First-principles data

Co2B [I4/mcm] by MACE-MPA-0 (machine-learned potential) => unit cell volume (12 atoms) 103.5 Å³